Computed values

crystal, case, functional, migration energy barrier Em parallel to the (0 0 1) plane [eV]
hexagonal BN, "O diffusing interstitially, doubly negative", DFT (r2SCAN), 0.25